Calculated properties

- CrHfTaO6 (P42nm): r²SCAN+U net moment per formula unit 0.00 μB
- Sr5Ir6O18 (Im-3): r2SCAN net moment per formula unit 0.00 μB
- arsenopyrite (FeAsS): r²SCANh net moment per formula unit 0.00 μB
- Sc2CS (P63/mmc): r2SCAN net moment per formula unit 0.00 μB
- Fe2Pd (I4/mmm): WC net moment per formula unit 5.68 μB
- ScTaMn4 (F-43m): LDA (remark: the magnetic order is undecided) net moment per formula unit 1.91 μB
- Ca3Ta4O12 (R32): r2SCAN net moment per formula unit 0.00 μB
- Mg14CrVO16 (P4/mmm): r²SCAN+U net moment per formula unit 0.00 μB
- TaWFe2B2 (Pmn21): r2SCAN net moment per formula unit 0.00 μB
- Cs3MnO3 (P21/c): PBE+U net moment per formula unit 0.00 μB
- MnCoPtGe (F-43m): r2SCAN net moment per formula unit 6.0 μB
- KLa2CuMo4O16 (P1): r2SCAN net moment per formula unit 0.00 μB